DFT results

GGA-PBE gives Mg₂PbPBr₃ in P4/mmm, #123 a unit cell volume (Z = 1) of 195.7 Å³.
r²SCAN predicts that rhombohedral sodium hexafluoroarsenate(V) has a cell volume V (hexagonal axes, 24 atoms) of 326.4 Å³ and a volume per atom of 13.60 Å³.
GFN1-xTB (tight binding) predicts that B3N2As in P3m1 has a unit cell volume (6 atoms) of 50.23 Å³.
GGA-PBE gives delafossite CuRhO₂ a unit-cell volume (hexagonal axes, Z = 3) of 145.2 Å³.
HSE gives K2BaO2 in P-3m1 a unit cell volume of 108.9 Å³ and a number of formula units Z of 1.
GGA-PBEsol gives Zr₆FeHg₅ in Immm, #71 a conventional cell volume of 479.6 Å³ and a number of formula units Z of 2.
r²SCAN predicts that Cd₂Mg₂STe₃ in Amm2, #38 has a conventional cell volume of 505.7 Å³ and a number of formula units Z of 2.
r²SCAN gives MgCd4O5 in C2/m a conventional cell volume of 246.6 Å³ and a number of atoms in the cell of 20.
LDA predicts that Na₂Ga₂GeS₆ in Fdd2, #43 has a volume of the conventional unit cell of 1951 Å³ and a number of formula units Z of 8.
GGA-PBEsol predicts that LiS₂ in P2₁/c, #14 has a cell volume (12 atoms) of 229.3 Å³ and a volume per atom of 19.11 Å³.
MACE-MPA-0 (machine-learned potential) gives Sc₂TiC₂ in C2/c, #15 a conventional cell volume (Z = 4) of 286.7 Å³.
PBE0 gives gamma-TiAl in P4/mmm a unit cell volume (2 atoms) of 32.52 Å³ and a volume per atom of 16.26 Å³.
GGA-PBEsol gives RhIn₆ in P4/mmm, #123 a unit cell volume (7 atoms) of 163.6 Å³ and a volume per atom of 23.37 Å³.
r²SCAN predicts that Pd2Pt9Cu in P4/mmm has a unit cell volume (Z = 1) of 178.9 Å³.
r2SCAN+rVV10 gives ZrIn₃ in I4/mmm, #139 a unit cell volume of 176.6 Å³ and a number of formula units Z of 2.
PET-OMAD-S (machine-learned potential) gives V4AlC2P in P-6m2 a unit-cell volume (Z = 1) of 90.10 Å³.
r²SCAN predicts that Rh₂Pt₇B in P6̄m2, #187 has a unit cell volume of 141.7 Å³, a number of atoms in the cell of 10 and a volume per atom of 14.17 Å³.
PBE0 gives Ag₂Nb(S₂)(P₂S₆) in Pnma, #62 a conventional cell volume of 2279 Å³ and a number of atoms in the cell of 104.
r²SCAN gives galena (PbS) in Fm-3m a volume of the unit cell of 213.2 Å³, a number of formula units Z of 4 and a volume per atom of 26.65 Å³.
GGA-PBEsol predicts that Pb₈Bi₄I₃Br in R3̄m, #166 has a cell volume (hexagonal axes, 48 atoms) of 1693 Å³.
vdW-DF2 predicts that Cs₂Ba₃(P₂O₇)₂ in P2₁2₁2₁, #19 has a conventional cell volume of 1724 Å³, a number of formula units Z of 4 and a volume per atom of 18.74 Å³.
r²SCAN gives ScHf₂B₆ in P6₃/mmc, #194 a conventional cell volume (Z = 2) of 178.4 Å³.
PET-OMat-S (machine-learned potential) gives Ta₂W₃N₅ in Amm2, #38 a cell volume (20 atoms) of 212.2 Å³ and a volume per atom of 10.61 Å³.
r2SCAN+D3(BJ) predicts that C₅₂H₄₆S₄ in P1̄, #2 has a volume of the conventional unit cell (102 atoms) of 1055 Å³.